According to MACE-MPA-0 (machine-learned potential), Al3As2Sb [P3m1] has a unit cell volume of 151.4 Å³ and a number of formula units Z of 1.

According to LAK, NaIn2SbTe2 [I-4m2] has a unit cell volume of 468.4 Å³ and a number of atoms in the cell of 12.

According to r2SCAN meta-GGA, ScNi4Hg intermetallic [F-43m] has a unit cell volume (24 atoms) of 317.3 Å³.

According to r2SCAN+rVV10, Mg3Se2S [Cc] has a unit cell volume of 595.2 Å³ and a number of atoms in the cell of 24.

According to MACE-MPA-0 (machine-learned potential), Sr4PdAu3 [Pmm2] has a unit cell volume of 238.1 Å³, a number of formula units Z of 1 and a volume per atom of 29.77 Å³.

At the WC level, Al3GaTe3Se [Immm] shows a unit cell volume of 381.0 Å³ and a number of atoms in the cell of 16.

At the r2SCAN meta-GGA level, BaNb5O8 [P4/m] shows a unit cell volume (14 atoms) of 180.6 Å³.

According to rev-vdW-DF2, CuBiOCl2 [Cmcm] has a unit cell volume of 377.8 Å³, a number of atoms in the cell of 20 and a volume per atom of 18.89 Å³.

At the r2SCAN+D3(BJ) level, H4GeNCl3 [R3] shows a unit cell volume (hexagonal axes, 27 atoms) of 471.3 Å³ and a volume per atom of 17.46 Å³.

At the r2SCAN+rVV10 level, LaTiSbS6 [P-1] shows a unit cell volume of 426.1 Å³ and a number of atoms in the cell of 18.

According to DFT-LDA, SrPt3Ga4 intermetallic [P4/mmm] has a unit cell volume of 146.8 Å³, a number of atoms in the cell of 8 and a volume per atom of 18.35 Å³.

At the DFT (PBEsol) level, KFeF6 [R-3] shows a unit cell volume (hexagonal axes) of 334.6 Å³ and a number of atoms in the cell of 24.

At the r2SCAN meta-GGA level, scandium nickel palladium boride (Sc2Ni4Pd2B) [P4/mmm] shows a unit cell volume (9 atoms) of 115.7 Å³.

At the r2SCAN meta-GGA level, CaLaPtCu intermetallic [F-43m] shows a unit cell volume (16 atoms) of 364.6 Å³ and a volume per atom of 22.79 Å³.

According to r2SCAN+SOC, In2Al2NP3 [Pmm2] has a unit cell volume of 159.6 Å³ and a number of formula units Z of 1.

At the GFN1-xTB (tight binding) level, alpha-Sn [Fd-3m] shows a unit cell volume of 275.4 Å³, a number of atoms in the cell of 8 and a volume per atom of 34.43 Å³.